Simulation summary

PBEsol run on PbWO4 in Cmcm, No. 63 finished: softest optical mode frequency at q = 0 (negative if unstable) = -238.2 cm^-1, mean high-frequency relative permittivity = 7.901, static refractive index n(0) averaged over directions = 2.811; vs experiment: PbWO4 (I41/a): electronic permittivity = 4.3 (single crystal, in the basal plane, 293 K, infrared reflectivity oscillator fit); PbWO4 (raspite): refractive index = 2.27 (single tabulated value)
BEEF-vdW run on PdPtIn2 in Fm-3m, No. 225 finished: softest optical mode frequency at q = 0 (negative if unstable) = 76.88 cm^-1
PET-OMat-S (machine-learned potential) run on Pd3In2 in I4/mmm, No. 139 finished: softest optical mode frequency at q = 0 (negative if unstable) = 76.60 cm^-1
HSE06+D3 run on HfPtSSe3 in P3m1, No. 156 finished: softest optical mode frequency at q = 0 (negative if unstable) = 19.02 cm^-1
PBEsol run on TiWAlC in P-3m1, No. 164 finished: softest optical mode frequency at q = 0 (negative if unstable) = 87.87 cm^-1, ρph(300 K) in the ab plane = 13.29 micro-ohm cm, c-axis ρe-ph at 300 K = 182.4 micro-ohm cm, electron-phonon interaction constant lambda = 0.320, electron mean free path (EMFP) at 300 K = 9.576 nm
EAM (force field) run on AgCu3Al2 in P3m1, No. 156 finished: softest optical mode frequency at q = 0 (negative if unstable) = 43.11 cm^-1
PBEsol run on Na2La4Ta2S11O in P1, No. 1, at 3 GPa finished: softest optical mode frequency at q = 0 (negative if unstable) = 44.63 cm^-1, mean high-frequency relative permittivity = 8.793, static refractive index n(0) averaged over directions = 2.965
HSE06 run on LaZn2P2 in I4/mmm, No. 139 finished: softest optical mode frequency at q = 0 (negative if unstable) = 84.85 cm^-1